compound	space group	system	functional	remark	result	lab value
CsCl-type LaHg	-	treated as non-magnetic	r2SCAN	-	compression modulus 55 GPa	-
PbCuO(OH)<sub>5</sub>	P1, No. 1	-	r2SCAN+rVV10	-	theoretical density 5.51 g/cm³; energy above the convex hull of competing phases 68 meV atom⁻¹; atomization energy per atom 3.68 eV per atom	-
KBH<sub>4</sub>	R3m, No. 160	-	r2SCAN	-	formation energy -0.43 eV per atom	KBH4 (Fm-3m): formation enthalpy = -227.4 kJ/mol (298 K)
KCaIBr2	Cmcm	-	r2SCAN+rVV10	-	m*<sub>DOS</sub>,e 1.02 mₑ; effective electron mass m<sub>n</sub>* in the direction of lowest mass 0.45 mₑ; maximum directional electron effective mass 2.36 mₑ; CB to CB+1 separation ΔE at the CBM k-point 0.22 eV; DOS effective mass m<sub>d</sub>* for holes 3.63 mₑ; hole effective mass in the lightest direction 0.46 mₑ	-
RbPH<sub>2</sub>S<sub>4</sub>	Fdd2, No. 43	-	r2SCAN+rVV10	-	formation energy -0.54 eV per atom	-
ScCo<sub>3</sub>B<sub>2</sub>	P6/mmm, No. 191	-	r2SCAN	-	theoretical density 6.68 g/cm³; electronic density of states at the Fermi level N(E<sub>F</sub>) 0.349 per eV per atom	-
BiSeBr	Pnma, No. 62	-	r2SCAN+rVV10 with independent particles and r2SCAN+rVV10's gap, where absorption reaches 1 per μm	by direct transitions alone, 0.40 eV above the indirect gap	threshold energy hν for an absorption coefficient of 1 per micron 2.07 eV	-
TiWN	I41md	-	PBEsol	-	computed band-gap energy 0.00 eV	-
LiMgCd	I4mm	-	r2SCAN	-	theoretical density 4.12 g/cm³; energy above the convex hull of competing phases 29 meV atom⁻¹; atomization energy per atom 1.63 eV per atom; electronic density of states at the Fermi level N(E<sub>F</sub>) 0.29 per eV per atom	-
NbICl3	Imm2	-	r2SCAN+rVV10	-	volume per atom 28.4 Å^3/atom	-
Pa<sub>2</sub>PbC	P6<sub>3</sub>/mmc, No. 194	-	r2SCAN	-	theoretical density 13.12 g/cm³; atomization energy per atom 6.19 eV per atom; electronic density of states at the Fermi level N(E<sub>F</sub>) 0.55 per eV per atom	-
Ba<sub>2</sub>YInS<sub>5</sub>	Cmc2<sub>1</sub>, No. 36	-	HSE06	-	computed band-gap energy 2.71 eV	-
LiCuZrS<sub>3</sub>	Cmc2<sub>1</sub>, No. 36	gap: HSE06, wavelength: 589, thickness: 500	r2SCAN+rVV10 with independent particles and HSE06's gap, at long wavelengths	-	static refractive index in the independent-particle approximation 2.84; static birefringence Δn (IPA) 0.394	-
AuBe5-type ZrNi<sub>5</sub>	F-43m, No. 216	-	PBEsol	the magnetic order is undecided	spontaneous magnetization 0.06 T; magnitude of the spin polarisation of the Fermi-level density of states 19 %; lowest energy among non-FM spin configurations, referenced to FM 2 meV per magnetic atom	-
B1 BaS	-	-	LDA	-	computed widest band gap in the vicinity of the Fermi level 1.960 eV; computed HOMO-LUMO gap 1.960 eV	band gap = 3.78 eV (rock salt, indirect)
UBN	Cmcm	-	PBE	-	theoretical density 12.56 g/cm³; energy above the convex hull of competing phases -15 meV atom⁻¹; atomization energy per atom 7.00 eV per atom; electronic density of states at the Fermi level N(E<sub>F</sub>) 1.25 per eV per atom	density = 12.39 g/cm³ (orthorhombic, X-ray density from lattice parameters, X-ray diffraction)